Crystal & Space group & Theory & Remark & Net moment per formula unit [μB] \\
\hline
strontium copper titanium oxide (Sr2CuTiO5) & P4/mmm & r²SCAN & - & 0.00 \\
NiS2 & P-3m1 & r²SCAN & - & 0.00 \\
intermetallic MnBe3 & P4/mmm & r²SCAN & - & 0.00 \\
RbKCuP & P21/m & r2SCAN+rVV10 & - & 0.00 \\
CdSb7As & Cm & r2SCAN+rVV10 & - & 0.00 \\
cesium sodium tin antimonide (CsNa2Sn3Sb3) & P3m1 & r2SCAN+rVV10 & - & 0.00 \\
rubidium thallium aluminum fluoride (Rb2TlAlF6) & Fm-3m & r2SCAN0 & - & 0.00 \\
Fe3O2(BO3) & Pnma & r2SCAN+U & - & 0.00 \\
CrFeNi2 & P4/mmm & r²SCAN & - & 0.00 \\
MnPtSeS3 & Pm & SCAN+rVV10 & not the ground state & 3.0 \\
manganese hafnium oxide (Mn2Hf3O8) & C2/m & GGA-PBE & - & 0.00 \\
AgHg2Xe2I5 & P1 & r2SCAN+D4 & - & 0.00 \\
Ag8Al7TcF32 & P-1 & r²SCAN & the magnetic order is undecided & 2.00 \\
intermetallic Co2NiIn3 & P4/mmm & TM & another spin order may be lower & 1.47 \\
chromium zirconium selenide (Cr4ZrSe8) & P-3m1 & r²SCAN & another spin order may be lower & 11.61 \\
BaKrF8 & P422 & r2SCAN+rVV10 & - & 0.00 \\